1. Yb4Ni6Al23 (space group C2/m): r²SCAN bandwidth of hyperbolic dispersion 0.00 eV, interband ε2 averaged over 800–2500 nm 46
2. La4P2Cl3 (space group P-3m1): r2SCAN+rVV10 bandwidth of hyperbolic dispersion 0.20 eV, interband ε2 averaged over 800–2500 nm 12